Calculated properties

orthorhombic InSc4S2 (Cmcm, No. 63) was studied in r²SCAN, where its formation energy equals -1.42 eV/atom.
rhombohedral GaScZn3O6 (R3m, No. 160) was studied in HSE06, where its electronic permittivity equals 3.71, its refractive index equals 1.93, its birefringence equals 0.014, its reflectance below the gap equals 0.100 and its electronic polarisability equals 14.3 Å³ per formula unit.
Within r²SCAN, triclinic Ga2CdSeS3 (P1, No. 1) is found to have a mean electron effective mass of 0.23 m_e.
Within r²SCAN, the 151Eu Mössbauer parameters of monoclinic EuK3F7 (Cm, No. 8) is found to have an isomer shift against EuF3 (Eu) of 9.8 mm/s.
amorphous C70Si23H7 at 2.629 g/cm³ was studied in r²SCAN+rVV10 (remark: a learned potential made the glass; this method failed its lab check; its conductivities tend to be low), where its Allen-Feldman thermal conductivity at 300 K equals 1.14 W/(m K) and its thermal diffusivity at 300 K equals 0.567 mm²/s.
Within PBEsol, tetragonal W5V3 (P4/mmm, No. 123) (on the lattice of Ta3W5) is found to have a resistivity from phonons at 300 K (in the basal plane) of 7.109 μΩ cm, a resistivity from phonons at 300 K (along c) of 9.709 μΩ cm, an electron-phonon coupling constant λ of 0.255 and an electrons' mean free path at 300 K of 12.72 nm.
Within HSE06+SOC, the Al0.4375In0.5625Sb/Ga0.875In0.125Sb interface on AlSb(001) is found to have an electron barrier from the first layer into the second of -0.467 eV, a hole barrier from the first layer into the second of -0.075 eV, a calculated first layer's gap of 0.953 eV and a calculated second layer's gap of 0.411 eV.
monoclinic HfTeS (C2/m, No. 12) was studied in r²SCAN+rVV10, where its reflectance (450 nm) equals 29 %, its reflectance (550 nm) equals 38 %, its reflectance (633 nm) equals 37 % and its reflectance (650 nm) equals 36 %.
Within r²SCAN with HSE06 band edges, an antimony substitutional on selenium (Sb_Se) in pyrite-type iron diselenide is found to have a zero phonon line (hole capture at charge -1) of 1.16 eV, a relaxation energy (hole capture at charge -1) of 0.04 eV, an emission peak if radiative (hole capture at charge -1) of 1.11 eV and an emission width at 300 K (hole capture at charge -1) of 0.11 eV.
tetragonal ReAc2O5 (I4/m, No. 87) was studied in r²SCAN, where its energy above hull equals 0.0 meV/atom, its cohesive energy equals 6.66 eV/atom, its density equals 9.15 g/cm³ and its formation energy with spin-orbit coupling equals -3.044 eV/atom.
rhombohedral GaInO2 (R-3m, No. 166) was studied in r²SCAN, where its shear modulus equals 83 GPa and its Young's modulus equals 211 GPa.
K2Cd2SnTe4 (C2/m) was studied in r²SCAN+rVV10, where its energy above hull equals 18 meV/atom, its cohesive energy equals 2.73 eV/atom, its density equals 5.03 g/cm³ and its formation energy with spin-orbit coupling equals -0.725 eV/atom.
Within MACE-MPA-0 (machine-learned potential), monoclinic Al6NPAs4 (Pm, No. 6) is found to have a shear modulus (Hill average) of 33.97 GPa, a Young's modulus (Hill average) of 89.79 GPa, a Poisson's ratio (Hill average) of 0.322, a longitudinal speed of sound in a polycrystal of 6.134 km/s, a transverse speed of sound in a polycrystal of 3.145 km/s and an elastic Debye temperature of 383.8 K.
Within r²SCAN+rVV10, hexagonal Mo6BaTe3S3 (P-6, No. 174) is found to have a sunlight absorbed by an opaque piece of 60 %, a daylight through a 10 nm film of 28 %, a width of hyperbolic range of 0.44 eV and a mean interband ε2 from 800 to 2500 nm of 1.6.
Within PBEsol, MgMnBr6 (P312) is found to have a mean electron effective mass of 1.27 m_e.
A chromium substitutional on germanium (Cr_Ge) in orthorhombic BeGeN2 (Pna2_1, No. 33) was studied in r²SCAN with HSE06 band edges, where its transition level above valence band (-1/-2) equals 4.44 eV and its transition level below conduction band (-1/-2) equals 0.59 eV.
Within r²SCAN, CeCoSb3 (Pbcm) is found to have a net magnetic moment of 0.00 μB/atom.
Within r²SCAN+rVV10, tetragonal Bi5In2Ba2 (P4/mmm, No. 123) is found to have a nearest neighbours (In–In) of 2.76 Å, a nearest neighbours (In–Bi) of 3.07 Å, a nearest neighbours (Ba–Bi) of 3.62 Å and a nearest neighbours (Ba–In) of 3.87 Å.
A sheet of P (P-3m1) (3 layers) was studied in TASK, where its surface electron affinity equals 4.25 eV.
Within HSE06, rhombohedral BiScS3 (R3c, No. 161) (+2% biaxial strain in the (0001) plane) is found to have a lattice constant a of 6.964 Å, a lattice constant c of 17.50 Å, a density of 4.746 g/cm³, a mean distance to the nearest neighbour of 2.607 Å, a shortest distance from Bi to its first shell of neighbours of 2.718 Å and a longest distance from Bi to its first shell of neighbours of 2.949 Å.
Within r²SCAN, orthorhombic IrZrSi (Pnma, No. 62) is found to have a unscreened plasma energy of free electrons of 2.91 eV, a least unscreened plasma energy over polarisations of 2.43 eV, a lowest plasmon of 21.10 eV, a sunlight absorbed by an opaque piece of 50 %, a daylight through a 10 nm film of 23 % and a width of hyperbolic range of 0.00 eV.
trigonal Ga4P3As (P3m1, No. 156) (-1% biaxial strain in the (11-20) plane) was studied in r²SCAN, where its lowest optical phonon at the zone centre (negative if imaginary) equals 57.98 cm⁻¹.
orthorhombic Rh3Mo2V (Cmmm, No. 65) was studied in r²SCAN, where its width of hyperbolic range equals 0.00 eV and its mean interband ε2 from 800 to 2500 nm equals 39.
Within r²SCAN, monoclinic Y5NS5 (C2/m, No. 12) is found to have a field gradient Vzz (N) of 1.85 ×10²¹ V/m², a field gradient's asymmetry (N) of 0.51, a quadrupole coupling size (N) of 0.914 MHz and a highest NQR line (N) of 0.801 MHz.